Simulation summary

r²SCAN predicts that Li3Mg4Ni in P4/mmm has a total spin moment of 0.35 μB/formula unit.
r²SCAN predicts that LiZn2BO4 in I-4 has a net moment per formula unit of 0.00 μB.